Computed values

Pd6Ge2P (P-62m) by DFT-r2SCAN -> density of states at the Fermi energy 0.17 per eV per atom
VCr₂B₆ (P6/mmm, no. 191) by DFT-r2SCAN -> volume 8 Å³ per atom
Sr₈Cu₇MgF₃₂ (Immm, no. 71) by r²SCAN+U (remark: the magnetic order is undecided) -> maximum local magnetic moment 0.79 μB, μ_0M_s 0.02 T, min(E_non-FM) − EFM 0.0 meV per magnetic atom
Cs₂CrO₄(100) surface (Pnma, no. 62), Cs termination above O, from the bulk band edges by DFT-HSE06 -> surface electron affinity (EA) 1.8 eV